[r²SCAN+rVV10] triclinic PSScSe3 (P-1, No. 2): B/G = 1.69, speed of sound (longitudinal) = 3.24 km/s, transverse sound velocity = 1.86 km/s, average sound velocity = 2.07 km/s, T_D = 212 K, amorphous limit of the lattice thermal conductivity = 0.46 W/mK
[r2SCAN meta-GGA] orthorhombic Ge2PtRh3 (Pmc21, No. 26) (remark: metallic, and in good metals electrons carry most of the heat): B/G = 3.39, speed of sound (longitudinal) = 4.89 km/s, transverse sound velocity = 2.25 km/s, average sound velocity = 2.53 km/s, T_D = 311 K, amorphous limit of the lattice thermal conductivity = 0.89 W/mK
[r2SCAN meta-GGA] monoclinic CaCu2In2 (C2/m, No. 12) (remark: metallic, and in good metals electrons carry most of the heat): B/G = 3.29, speed of sound (longitudinal) = 3.72 km/s, transverse sound velocity = 1.73 km/s, average sound velocity = 1.95 km/s, T_D = 210 K, amorphous limit of the lattice thermal conductivity = 0.52 W/mK
[r2SCAN meta-GGA] Sr6HfO8 (Fm-3m): B/G = 1.59, speed of sound (longitudinal) = 5.70 km/s, transverse sound velocity = 3.33 km/s, average sound velocity = 3.70 km/s, T_D = 425 K, amorphous limit of the lattice thermal conductivity = 1.0 W/mK